Simulation summary

DFT (r2SCAN) run on Mg5ZrPd3Zn3 in Imm2 finished: unit cell volume (24 atoms) = 405.8 Å³
DFT (r2SCAN) run on hcp rhenium finished: volume of the unit cell (2 atoms) = 29.40 Å³
DFT (r2SCAN) run on Cd1 Mg1 S4 Zn2 in P-42m, tetragonal finished: unit cell volume = 173.6 Å³, number of atoms in the cell = 8, volume per atom = 21.69 Å³
DFT (PBEsol) run on As1 Bi3 La6 Sb2 in C2, monoclinic finished: volume of the conventional unit cell (24 atoms) = 804.0 Å³, volume per atom = 33.50 Å³
MACE-MPA-0 (machine-learned potential) run on La1 Ni2 Ru3 in P6/mmm, hexagonal finished: conventional cell volume (6 atoms) = 98.61 Å³, volume per atom = 16.44 Å³
DFT (r2SCAN) run on Ir2 Re1 in I41/amd, tetragonal finished: conventional cell volume (Z = 8) = 343.7 Å³
DFT (PBEsol) run on NiCu2Ag in P4/mmm finished: conventional cell volume = 49.84 Å³, number of atoms in the cell = 4, volume per atom = 12.46 Å³
DFT (PBEsol) run on N8 Si3 Ti3 in P-6, hexagonal finished: cell volume (14 atoms) = 168.9 Å³
AM05 run on Mg2CdPbSeTe3 in Pm finished: unit cell volume (8 atoms) = 269.3 Å³
DFT (r2SCAN) run on Ba1 F6 Li2 Sr1 in Fm-3m, cubic finished: unit cell volume (40 atoms) = 476.8 Å³, volume per atom = 11.92 Å³
hybrid DFT (HSE06) run on MgYPt2 in Fm-3m finished: unit-cell volume = 300.0 Å³, number of atoms in the cell = 16, volume per atom = 18.75 Å³
DFT (LDA) run on Li1 Pt2 Sn1 in Fm-3m, cubic finished: cell volume (Z = 4) = 243.9 Å³